We ran SevenNet-0 (machine-learned potential) on Nd2ZnO4 (space group I4/mmm, #139) and found that its volume of the conventional unit cell (Z = 2) is 198.8 Å³ and its volume per atom is 14.20 Å³.
When ZrCuGaAl (space group Pmmm, #47) is calculated with PET-OMAD-S (machine-learned potential), the volume of the conventional unit cell (Z = 1) is 63.22 Å³.
We ran GGA-PBEsol on hexagonal CdTe and found that its volume of the conventional unit cell is 136.9 Å³ and its number of atoms in the cell is 4.
When ordered Ge0.625Si0.375 (space group P-4m2, #115) is calculated with r²SCAN, the volume of the conventional unit cell is 173.8 Å³ and the number of atoms in the cell is 8.